DFT results

According to r2SCAN+rVV10, NbSe2Cl2 (P-1) (at 300 K) has a median free path (heat carriers) of 56 nm, a median speed (heat carriers) of 2.5 km/s and a median lifetime (heat carriers) of 19 ps.
According to r2SCAN, CaBe2P2 (P-3m1) (at 600 K) has a median free path (heat carriers) of 13 nm, a median speed (heat carriers) of 3.7 km/s and a median lifetime (heat carriers) of 3.5 ps.